DFT results

At the PET-OMat-S (machine-learned potential) level, GaFeMn2 [P4/mmm] (remark: doubtful: it relaxed to a cell whose proportions differ from the given one's by over 8%) shows an isotropic shear modulus μ (Hill approximation) of 68.28 GPa, a Hill-averaged Young's modulus of 175.9 GPa, an elastic constant C11 of 186.6 GPa, an elastic constant C12 of 103.1 GPa, an elastic constant C13 of 124.6 GPa and an elastic constant C33 of 165.5 GPa.
At the r2SCAN level, Cu5Pd2Si [Pbam] shows a Pd 4d projected DOS at the Fermi level (states/eV per Pd atom) of 0.23, a Cu 3d projected DOS at the Fermi level (states/eV per Cu atom) of 0.098 and a Si 3p projected DOS at the Fermi level (states/eV per Si atom) of 0.46.
At the r2SCAN level, AgBa6N [R-3] shows a logarithmic volume derivative of the magnetic moment of -0.29 and a bulk modulus −V(∂P/∂V) of 14.1 GPa.
According to HSE06, cubic BeSe (110) deposited on tetragonal CuAlS2 (110) has a valence band offset ΔEv (positive if lower in CuAlS2) of -0.14 eV.
According to r²SCAN+rVV10, the ThSe2(011) surface [Pnma] (Se termination above Se and Th, from the bulk band edges) has a surface ionization energy of 5.54 eV.
According to r2SCAN, the Bi2Mg6PN(111) surface [Fm-3m] (a half layer of P termination above Bi) has a calculated surface electronic gap of 0.17 eV.
According to r2SCAN, KLiPuS3 [Cmcm] has a principal EFG component Vzz at the K site of 0.41 ×10²¹ V/m², an EFG asymmetry parameter η at the K site of 0.55, a K NQCC (absolute value) of 0.597 MHz, a highest NQR transition frequency for K of 0.313 MHz, a principal EFG component Vzz at the Li site of -0.054 ×10²¹ V/m² and an EFG asymmetry parameter η at the Li site of 0.83.
According to HSE06+SOC, hole-type charge carriers in ScZnAg2F7 [Imm2] (remark: The holes are so heavy that they may hop rather than move in bands, which the calculation assumes) has a S at carrier concentration 1e+18 cm⁻³ and T = 900 K of 824 μV K⁻¹, a S at carrier concentration 1e+19 cm⁻³ and T = 900 K of 625 μV K⁻¹, a S at carrier concentration 1e+20 cm⁻³ and T = 900 K of 426 μV K⁻¹ and a S at carrier concentration 1e+21 cm⁻³ and T = 900 K of 224 μV K⁻¹.
According to rev-vdW-DF2, Sb2Te7 [C2/m] (no spin) has a calculated bandgap energy of 0.00 eV.
At the r2SCAN level, In2ScYN4 [P4/mmm] shows an E_f of -0.93 eV per atom.
According to r²SCAN+rVV10 with HSE06 band edges, the V_Ag defect in InMg2AgSe4 [I-42m] (in the growth that favours it most) (remark: further charges may be stable) has an E_form at the VBM (q = +1) of 1.54 eV, an E_form at the VBM (q = 0) of 1.28 eV and an E_form at the VBM (q = -1) of 1.71 eV.
At the r²SCAN+rVV10 level, Au2BaSiS4 [I222] shows a K0 of 39 GPa.